Computed values

Calculations on Ba$_4$Ag$_2$In (R$\bar{3}$m) with r2SCAN yield a unit-cell volume (hexagonal axes, 21 atoms) of 851.3 Å³.
Calculations on chalcopyrite LiGaSe$_2$ with rev-vdW-DF2 yield a unit-cell volume of 380.7 Å³ and a number of atoms in the cell of 16.
Calculations on TaZrW$_2$C$_4$ (P2/m) with PBEsol yield a unit-cell volume (Z = 1) of 87.21 Å³.
With LAK, we obtain for wolframite InNbO$_4$ a unit-cell volume (Z = 2) of 151.0 Å³ and a volume per atom of 12.58 Å³.
Calculations on MoTe$_2$ (P6$_3$mc) with rVV10 yield a unit-cell volume of 322.1 Å³ and a number of formula units Z of 4.
With PBE+D3(BJ), we obtain for NbWS$_4$ (C2/m) a unit-cell volume (24 atoms) of 432.2 Å³.
Calculations on Li$_2$BaTe$_2$ (Pnma) with r2SCAN+rVV10 yield a unit-cell volume (20 atoms) of 579.6 Å³.
With HSE06, we obtain for KNaMg2Ge4O10F2 (C2/m) a unit-cell volume (40 atoms) of 547.7 Å³ and a volume per atom of 13.69 Å³.
With r2SCAN, we obtain for Ag$_2$IrGa (P4mm) a unit-cell volume (80 atoms) of 1251 Å³.
Calculations on Au2S (Pn-3m) with PBE yield a unit-cell volume of 154.4 Å³, a number of formula units Z of 2 and a volume per atom of 25.73 Å³.
With r2SCAN, we obtain for Mo$_3$Mn (P4/mmm) a unit-cell volume of 120.0 Å³ and a number of atoms in the cell of 8.
With r2SCAN, we obtain for Y$_2$WC$_2$ (C2/c) a unit-cell volume of 332.0 Å³, a number of atoms in the cell of 20 and a volume per atom of 16.60 Å³.
With AM05, we obtain for rock-salt ScSb (Fm$\bar{3}$m) a unit-cell volume (Z = 4) of 195.4 Å³.
Calculations on Li$_4$Zn$_5$Si$_3$ (P$\bar{6}$m2) with PBEsol yield a unit-cell volume of 174.5 Å³ and a number of formula units Z of 1.
With r2SCAN+rVV10, we obtain for NiSeS (P3m1) a unit-cell volume (3 atoms) of 50.01 Å³.
With r2SCAN+rVV10, we obtain for MoO$_3$ (P4mm) a unit-cell volume of 56.12 Å³ and a number of atoms in the cell of 4.